crystal; space group; theory; result
monoclinic La3SnTe2; C2/c; r²SCAN+rVV10; "E_above_hull 0.0 meV per atom; E_coh 5.13 eV/atom; DOS(EF) 0.37 per eV per atom; unrenormalized Sommerfeld coefficient γ0 5.28 mJ/(mol K²); density ρ 6.34 g/cm^3; heat of formation with spin-orbit effects included -1.604 eV/atom"
tetragonal YSc2Fe; P4/mmm; r2SCAN; "E_above_hull 152 meV per atom; E_coh 4.12 eV/atom; DOS(EF) 1.23 per eV per atom; unrenormalized Sommerfeld coefficient γ0 11.64 mJ/(mol K²); density ρ 4.29 g/cm^3"
cubic NbFe4Sn; F-43m; r2SCAN; "E_above_hull 17 meV per atom; E_coh 4.76 eV/atom; DOS(EF) 0.22 per eV per atom; unrenormalized Sommerfeld coefficient γ0 3.12 mJ/(mol K²); density ρ 8.53 g/cm^3; heat of formation with spin-orbit effects included -0.038 eV/atom"
tetragonal Sc2ZrIn; P4/mmm; r2SCAN; "E_above_hull 44 meV per atom; E_coh 4.35 eV/atom; DOS(EF) 0.68 per eV per atom; unrenormalized Sommerfeld coefficient γ0 6.40 mJ/(mol K²); density ρ 5.34 g/cm^3"